Crystal  Space group  System  Functional  Remark  Result
orthorhombic Sc4BiSb3  Cmmm  -  HSE06 hybrid DFT  -  incompressibility 70 GPa
CaCu(CO3)2  P-1  -  r2SCAN+U  -  Cu local moment 0.74 μB
monoclinic CsBePuSe3  P21/m  -  r2SCAN+rVV10  -  electron DOS mass m_de 14 m_e; conduction-band effective DOS at 300 K 1.3e+21 cm⁻³; energy of the next same-spin conduction band above the lowest conduction band 0.00 eV; spin splitting between the conduction band edges 1.08 eV; m_h 3.9 m_e; m*_DOS,h 4.7 m_e
orthorhombic V3Ru3Ir2  Pmmm  -  r2SCAN meta-GGA  -  Fermi-level DOS including spin-orbit effects 0.89 per eV per atom; cohesion energy calculated with SO coupling 5.96 eV/atom
tetragonal ZrAu5Sb  P4/mmm  on the lattice of ZrPt5Sb  DFT (PBEsol)  -  phonon-limited basal-plane resistivity at 300 K 16.42 μΩ-cm; phonon resistivity ρ_ph parallel to c at T = 300 K 30.87 μΩ-cm; electron-phonon coupling constant λ 0.389; electron mean free path (EMFP) at 300 K 7.490 nm
triclinic C28H16Cu2FeN12  P-1  N-site S, site 2i at 0.2 0.79 0.02, in equilibrium with the phases into which the crystal would decompose  r2SCAN+rVV10 with HSE06 band edges  -  formation energy (charge +1, Fermi level at VBM) 2.22 eV; formation energy (charge 0, Fermi level at VBM) 3.18 eV; formation energy (charge -1, Fermi level at VBM) 5.72 eV
tetragonal Sr2BiGaO6  I4/m  -  r2SCAN + SOC  The undoped crystal's own electrons and holes change the coefficient by 10 μV/K or more up to 10¹⁹ per cm³ at 900 K, and the second set's often at heavier doping and lower temperature too. Those values hang on the gap, and on giving electrons and holes the same relaxation time. r2SCAN usually makes a gap too narrow. HSE06 gives these bands a gap of 1.80 eV  undoped Seebeck coefficient at 600 K -594 μV K⁻¹; undoped Seebeck coefficient at 900 K -408 μV K⁻¹
trigonal NiAgSb2  P-3m1  -  r2SCAN meta-GGA  -  N(E_F) 0.32 per eV per atom
orthorhombic PdCu2Zn2  Immm  -  r2SCAN meta-GGA  -  CIELAB lightness L* 84; redness (a*) 6; color parameter b* 11; CIELAB chroma 12
9R-BaRuO3  R-3m  -0.8% uniaxial strain along [0001]  DFT (PBEsol)  -  minimum optical phonon frequency ω_min at the Γ point (imaginary modes negative) 49.99 cm^-1
tetragonal MoMnAs  P4/nmm  -  PET-OMat-S (machine-learned potential)  -  V/N 15.8 Å³/atom
orthorhombic MgCd2Te3  Cmc21  on the lattice of MgHg2Te3  r2SCAN meta-GGA  -  minimum optical phonon frequency ω_min at the Γ point (imaginary modes negative) 31.64 cm^-1